{"formula": "Ba1 In1 Sb1", "sg": "P4/nmm, #129", "xc": "r2SCAN+rVV10", "cell volume V [Å³]": 238.4, "number of atoms in the cell": 6}
{"formula": "beta-lithium aluminide", "sg": "Fd-3m, #227", "xc": "GGA-PBE", "cell volume V (Z = 8) [Å³]": 256.0}